First-principles data

r2SCAN meta-GGA gives SrRhCuIn in R3m a formation energy of -0.34 eV/atom.

r2SCAN+rVV10 with HSE06 band edges gives a Va_Mg center in Er2MgSe4 spinel (in the growth regime where the defect forms most readily) a formation energy with Fermi level in mid gap of 1.14 eV.

r2SCAN+rVV10 with HSE06 band edges predicts that R-3m RbDyO2(10-11) on P4mm BaTiO3(110) (remark: 4f levels left out) has a valence offset (film less substrate) of -0.34 eV and a conduction offset (film less substrate) of 1.41 eV.

r2SCAN meta-GGA gives Y4Si2C in C2/m a shear modulus of 47.2 GPa, a Young's modulus of 118 GPa, a Poisson ratio of 0.25, a density of 4.58 g/cm³, a hydrostatic bulk modulus of 76.1 GPa and a universal anisotropy index of 2.6.

r2SCAN meta-GGA predicts that Zr3BN5 in #62 has a theoretical band gap of 1.50 eV.

r2SCAN+rVV10 shifted to the HSE06 gap predicts that LiTlTmCl5 (lithium thallium thulium chloride) in #15 has a refractive index at 589 nm (at 14° from c) of 1.78, a refractive index at 589 nm (along b) of 1.84 and a refractive index at 589 nm (at 35° from a) of 1.85.

DFT (PBEsol) gives KMg2F5 (potassium magnesium fluoride) in #71 (remark: doubtful) a hole mass (harmonic mean over directions) of 3.407 m_e.

HSE06 + SOC gives electrons in YCuSeS in #156 a highest power factor over relaxation time (300 K) of 40 ×10¹⁰ W/(m K² s), a highest power factor over relaxation time (600 K) of 82 ×10¹⁰ W/(m K² s) and a highest power factor over relaxation time (900 K) of 120 ×10¹⁰ W/(m K² s).

vdW-DF3-opt2 gives ScAlO3 in R3c an elastic constant C33 of 248.9 GPa, an elastic constant C44 of 101.9 GPa, a highest zone-centre vibration of the computed cell of 696.4 cm⁻¹, a Poisson's ratio (Hill average) of 0.269, a longitudinal speed of sound in a polycrystal of 8.938 km/s and a transverse speed of sound in a polycrystal of 5.026 km/s. In experiments on ScAlO3 (perovskite, Pnma), the longitudinal speed of sound is 10.08 km/s (isotropic aggregate) and the transverse speed of sound is 5.72 km/s (isotropic aggregate).

r2SCAN+SOC gives the (001) surface plane of Ti2Nb3N5 (titanium niobium nitride) in #12 (9.7 Å thick film) a density of states within about 0.2 eV of the Fermi level of 0.366 states/eV per atom.

r2SCAN with HSE06 band edges gives a Ta_Ga center in monoclinic gallium oxide (crystallographic site 4i, (x, y, z) = (0.34, 0, 0.19)) (remark: further charges may be stable) a transition level above valence band (+2/+1) of 3.27 eV and a transition level below conduction band (+2/+1) of 0.91 eV.

rev-vdW-DF2 gives trifluoramine oxide in #160 a density of 1.83 g/cm³ and an energy above competing phases of 11 meV/atom.

r2SCAN meta-GGA gives ScGeTaO6 in #102 (evaluated at temperature T = 300 K) a lattice thermal conductivity within one 100 nm grain (a) of 7.1 W/(m K), a lattice thermal conductivity within one 100 nm grain (b) of 7.1 W/(m K) and a lattice thermal conductivity within one 100 nm grain (c) of 5.1 W/(m K).

r2SCAN meta-GGA gives Nb5Se4 (niobium selenide) in #87 a density of 7.60 g/cm³, an energy above competing phases of 12 meV/atom, a cohesive energy of 5.50 eV/atom and a states at Fermi level of 0.53 per eV per atom.

r2SCAN meta-GGA gives Ca2Ir4Ge3As in #115 an electrons per atom (filled shells, Ir 5d) of 8.2, a band centre from the Fermi level (filled shells, Ir 5d) of -3.10 eV, an electrons per atom (filled shells, Ge 4s) of 1.5, a band centre from the Fermi level (filled shells, Ge 4s) of -9.59 eV, an electrons per atom (filled shells, Ge 4p) of 3.0 and a band centre from the Fermi level (filled shells, Ge 4p) of -4.14 eV.

r2SCAN with HSE06 band edges predicts that a Va_Se center in ordered Mg0.25Zn0.75Se in #121 has a zero phonon line (hole capture at charge 0) of 1.34 eV, a relaxation energy (hole capture at charge 0) of 1.00 eV, a mean phonon energy (hole capture at charge 0) of 16 meV, a lower bound on the Huang Rhys factor (hole capture at charge 0) of 61.0 and a classical barrier to nonradiative capture (hole capture at charge 0) of 0.03 eV.